First-principles data

Zr5Al3 [I4/mcm] / EAM (force field) / conventional cell volume 688.8 Å³ / number of atoms in the cell 32
RuNbN2 [P-6m2] / DFT-r2SCAN / conventional cell volume (4 atoms) 42.03 Å³ / volume per atom 10.51 Å³
In2GaAs3 [P3m1] / PBE+D3(BJ) / conventional cell volume 161.4 Å³ / number of atoms in the cell 6
GeO [I4/m] / vdW-DF-C09 / conventional cell volume (Z = 8) 267.8 Å³
β-thorium disilicide / DFT-PBEsol / conventional cell volume 59.82 Å³ / number of formula units Z 1
Cs4Sb2I3Cl9 [Cm] / HSEsol / conventional cell volume 1296 Å³ / number of formula units Z 2
InSnTe3 [P-31m] / rVV10 / conventional cell volume (10 atoms) 355.2 Å³ / volume per atom 35.52 Å³
ordered InGa0.5Al0.5O3 [Cm] / DFT-PBE / conventional cell volume 244.5 Å³ / number of atoms in the cell 20
W2MoSi2C5 [P3m1] / SevenNet-l3i5 (machine-learned potential) / conventional cell volume (Z = 1) 117.3 Å³
PrFe4P12 [Im-3] / rev-vdW-DF2 / conventional cell volume 475.7 Å³ / number of formula units Z 2
SrSc2O4 (strontium scandate) [Ama2] / SevenNet-l3i5+D3(BJ) (machine-learned potential) / conventional cell volume (Z = 4) 473.8 Å³
NbWGeC3 [P3m1] / r2SCAN+rVV10 / conventional cell volume (6 atoms) 77.74 Å³
ζ-dimanganese nitride [Pbcn] / DFT-r2SCAN / conventional cell volume (Z = 4) 133.1 Å³ / volume per atom 11.09 Å³
ScHfNi2 [Amm2] / DFT-r2SCAN / conventional cell volume (Z = 2) 128.6 Å³
Mo3Re [Pmm2] / DFT-r2SCAN / conventional cell volume (8 atoms) 124.6 Å³ / volume per atom 15.57 Å³
ZnSiP2 (zinc silicon phosphide) [R3m] / PET-OMat-S (machine-learned potential) / conventional cell volume (hexagonal axes, 12 atoms) 234.8 Å³
GaBiS [C2/m] / r2SCAN+D3(BJ) / conventional cell volume 323.7 Å³ / number of formula units Z 4
K3InCr2Cl9 [P-3m1] / r2SCAN+U+rVV10 / conventional cell volume 384.4 Å³ / number of atoms in the cell 15
KBa2FeO3 [P4mm] / DFT-r2SCAN / conventional cell volume (Z = 1) 143.6 Å³
CaMo2P2 [I4/mmm] / DFT-PBE / conventional cell volume 175.4 Å³ / number of atoms in the cell 10
InGaBAlP4 [Pm] / DFT-PBEsol / conventional cell volume 152.3 Å³ / number of atoms in the cell 8
CsKScBiTe4 [P2/m] / DFT (LDA) / conventional cell volume 272.7 Å³ / number of atoms in the cell 8
ordered Sn0.4Ge0.6Se [C2/m] / vdW-DF / conventional cell volume (20 atoms) 544.3 Å³
Na4SeS [P4/mmm] / N12 / conventional cell volume 144.9 Å³ / number of formula units Z 1